Computed values

Crystal & Symmetry & Case & Method & Remark & Result \\
\hline
B4Ni2Ti & Immm & - & r2SCAN meta-GGA & - & convex hull distance ΔE_hull 39 meV/atom; E_coh 6.12 eV/atom; density of states at the Fermi level 0.38 per eV per atom; Sommerfeld constant without mass enhancement 6.23 mJ/(mol K²); mass density 6.04 g/cm3 \\
ZrPdAg & P63/mmc & - & r2SCAN meta-GGA & - & convex hull distance ΔE_hull 49 meV/atom; E_coh 4.64 eV/atom; density of states at the Fermi level 0.63 per eV per atom; Sommerfeld constant without mass enhancement 4.44 mJ/(mol K²); mass density 9.35 g/cm3 \\
Si3Tc5 & I4/mcm & - & r2SCAN meta-GGA & - & entropy of lattice vibrations at 50 K 13.6 J/(mol K); entropy of lattice vibrations at 100 K 60.0 J/(mol K); entropy of lattice vibrations at 200 K 148.8 J/(mol K); entropy of lattice vibrations at 298 K 216.0 J/(mol K); entropy of lattice vibrations at 600 K 346.4 J/(mol K); entropy of lattice vibrations at 1000 K 446.4 J/(mol K) \\
ordered Hf0.25Zr0.75O2 & I-42m & - & GGA-PBEsol & - & average linear CTE at room temperature 11.40 ppm/°C; average Grüneisen parameter at room temperature 2.264; constant-pressure heat capacity (Cp) at room temperature 58.17 J/(mol K); S_298.15 57.42 J/(mol K) \\
OsAl & Pm-3m & - & a learned potential, quasi-harmonic to first order, at constant pressure, on a structure that the potential relaxed and DFT didn't & - & Cp at room temperature (MLIP) 45.0 J/(mol K) \\
NiAl3 & P63/mmc & on the lattice of IrAl3 & PBEsol+DMFT & - & electronic specific heat coefficient 5.476 mJ/(mol K²) \\
PtRhZr4 & I422 & - & r2SCAN meta-GGA & - & convex hull distance ΔE_hull 0.0 meV/atom; E_coh 6.36 eV/atom; density of states at the Fermi level 1.26 per eV per atom; Sommerfeld constant without mass enhancement 17.82 mJ/(mol K²); mass density 9.15 g/cm3; ΔHf (incl. SOC) -0.716 eV/atom \\
Al2CuY8 & C2/m & - & r2SCAN meta-GGA & - & convex hull distance ΔE_hull 54 meV/atom; E_coh 4.18 eV/atom; density of states at the Fermi level 0.86 per eV per atom; Sommerfeld constant without mass enhancement 22.2 mJ/(mol K²); mass density 4.54 g/cm3 \\
AuZr & P4/nmm & - & r2SCAN meta-GGA & - & lowest zone-centre optic mode frequency (negative when imaginary) 88.22 cm-1; average linear CTE at room temperature 9.546 ppm/°C; average Grüneisen parameter at room temperature 1.931; constant-pressure heat capacity (Cp) at room temperature 49.62 J/(mol K); S_298.15 80.26 J/(mol K) \\
a-W0.55Mo0.45 & - & - & r2SCAN meta-GGA & a learned potential made the glass; some cells are partly ordered & vibrational entropy at room temperature 4.31 k_B per atom; phonon zero-point energy 28.2 meV/atom \\
FeSe5Th2 & C2/c & - & r2SCAN meta-GGA & - & entropy of lattice vibrations at 50 K 46.4 J/(mol K); entropy of lattice vibrations at 100 K 129.6 J/(mol K); entropy of lattice vibrations at 200 K 248.0 J/(mol K); entropy of lattice vibrations at 298 K 324.0 J/(mol K); entropy of lattice vibrations at 600 K 460.8 J/(mol K); entropy of lattice vibrations at 1000 K 562.4 J/(mol K) \\
Y2Ni3PdGa4 & P-4m2 & - & r2SCAN meta-GGA & - & convex hull distance ΔE_hull 19 meV/atom; E_coh 4.43 eV/atom; density of states at the Fermi level 0.58 per eV per atom; Sommerfeld constant without mass enhancement 13.7 mJ/(mol K²); mass density 7.46 g/cm3 \\
Ag2AuSnTe4 & I-42m & - & r2SCAN+rVV10 & - & convex hull distance ΔE_hull 75 meV/atom; E_coh 3.02 eV/atom; density of states at the Fermi level 0.46 per eV per atom; Sommerfeld constant without mass enhancement 8.72 mJ/(mol K²); mass density 6.80 g/cm3; ΔHf (incl. SOC) -0.067 eV/atom \\
AsGeNiO6 & P-31c & - & r2SCAN+U & - & convex hull distance ΔE_hull 121 meV/atom; density of states at the Fermi level 0.30 per eV per atom; Sommerfeld constant without mass enhancement 6.39 mJ/(mol K²); mass density 5.76 g/cm3 \\
Cu2Ni5V & I4/mmm & - & PBEsol+DMFT & - & electronic specific heat coefficient 9.880 mJ/(mol K²) \\
Y2ScMg6 & P6/mmm & - & r2SCAN meta-GGA & - & convex hull distance ΔE_hull 42 meV/atom; E_coh 2.55 eV/atom; density of states at the Fermi level 0.83 per eV per atom; Sommerfeld constant without mass enhancement 17.64 mJ/(mol K²); mass density 2.69 g/cm3 \\
CaCoY & C2/m & - & r2SCAN meta-GGA & - & convex hull distance ΔE_hull 99 meV/atom; E_coh 3.62 eV/atom; density of states at the Fermi level 0.62 per eV per atom; Sommerfeld constant without mass enhancement 4.38 mJ/(mol K²); mass density 3.80 g/cm3 \\
Bi2InZr2 & P4/mbm & - & r2SCAN+rVV10 & - & convex hull distance ΔE_hull 105 meV/atom; E_coh 4.28 eV/atom; density of states at the Fermi level 0.55 per eV per atom; Sommerfeld constant without mass enhancement 6.45 mJ/(mol K²); mass density 9.45 g/cm3; ΔHf (incl. SOC) -0.322 eV/atom \\
Fe2P2Ra & I4/mmm & - & r2SCAN meta-GGA & - & convex hull distance ΔE_hull 0.0 meV/atom; E_coh 4.25 eV/atom; density of states at the Fermi level 0.10 per eV per atom; Sommerfeld constant without mass enhancement 1.20 mJ/(mol K²); mass density 6.56 g/cm3; ΔHf (incl. SOC) -0.739 eV/atom \\
a-Fe0.5Ni0.33P0.17 & - & - & r2SCAN meta-GGA & a learned potential made the glass & vibrational entropy at room temperature 3.52 k_B per atom; phonon zero-point energy 38.3 meV/atom \\
BBaBiO4 & P2_1/m & - & r2SCAN meta-GGA & - & entropy of lattice vibrations at 50 K 21.0 J/(mol K); entropy of lattice vibrations at 100 K 53.9 J/(mol K); entropy of lattice vibrations at 200 K 109.9 J/(mol K); entropy of lattice vibrations at 298 K 155.4 J/(mol K); entropy of lattice vibrations at 600 K 255.5 J/(mol K); entropy of lattice vibrations at 1000 K 339.5 J/(mol K) \\
(110)-oriented STi3 surface & Cmcm & t_film = 9.4 Å & PBEsol+DMFT & - & electronic specific heat coefficient 10.376 mJ/(mol K²) \\
K2Mn3Te4 & Ibam & - & r2SCAN+rVV10 & - & entropy of lattice vibrations at 50 K 75.6 J/(mol K); entropy of lattice vibrations at 100 K 176.4 J/(mol K); entropy of lattice vibrations at 200 K 311.4 J/(mol K); entropy of lattice vibrations at 298 K 396.9 J/(mol K); entropy of lattice vibrations at 600 K 551.7 J/(mol K); entropy of lattice vibrations at 1000 K 666.0 J/(mol K) \\
Ga2O5Sr2 & Pbca & - & r2SCAN meta-GGA & - & CV,m at 50 K 35.1 J/(mol K); CV,m at 100 K 86.4 J/(mol K); CV,m at 200 K 148.5 J/(mol K); CV,m at 298 K 179.1 J/(mol K); CV,m at 600 K 210.6 J/(mol K); CV,m at 1000 K 219.6 J/(mol K) \\
CuTiZr & I4mm & - & PBEsol+DMFT at 600 K with a fixed double counting & - & magnetic-ion share of the DMFT DOS at the gap edge where that share is smaller (0 if gapless or if a wide band sets the gap) 0.00 %; electronic heat capacity coefficient by DMFT 4.17 mJ/(mol K²) \\
Si64Zr & P-43m & - & r2SCAN meta-GGA & - & convex hull distance ΔE_hull 64 meV/atom; E_coh 4.65 eV/atom; density of states at the Fermi level 0.11 per eV per atom; Sommerfeld constant without mass enhancement 17.6 mJ/(mol K²); mass density 2.40 g/cm3 \\
VBSe & R-3m & on the lattice of NbBSe & PBEsol+DMFT & - & electronic specific heat coefficient 3.798 mJ/(mol K²) \\
Ba2Mg12In7 & P-3 & - & r2SCAN meta-GGA & - & convex hull distance ΔE_hull 35 meV/atom; E_coh 2.21 eV/atom; density of states at the Fermi level 0.46 per eV per atom; Sommerfeld constant without mass enhancement 22.7 mJ/(mol K²); mass density 4.06 g/cm3 \\
BiGa2Mg5 & I4/mcm & - & r2SCAN meta-GGA & - & convex hull distance ΔE_hull 75 meV/atom; E_coh 2.20 eV/atom; density of states at the Fermi level 0.41 per eV per atom; Sommerfeld constant without mass enhancement 7.84 mJ/(mol K²); mass density 4.36 g/cm3; ΔHf (incl. SOC) -0.127 eV/atom \\
Cu3GaPt2 & C2/c & - & r2SCAN meta-GGA & - & convex hull distance ΔE_hull 80 meV/atom; E_coh 4.60 eV/atom; density of states at the Fermi level 0.27 per eV per atom; Sommerfeld constant without mass enhancement 3.84 mJ/(mol K²); mass density 13.58 g/cm3; ΔHf (incl. SOC) -0.266 eV/atom \\
Sr4Pd3P & Pmm2 & - & r2SCAN meta-GGA & - & convex hull distance ΔE_hull 50 meV/atom; E_coh 3.63 eV/atom; density of states at the Fermi level 0.39 per eV per atom; Sommerfeld constant without mass enhancement 7.44 mJ/(mol K²); mass density 5.32 g/cm3 \\
Pt3RhSi4Sr2 & P-4m2 & - & PBEsol+DMFT & - & electronic specific heat coefficient 14.35 mJ/(mol K²) \\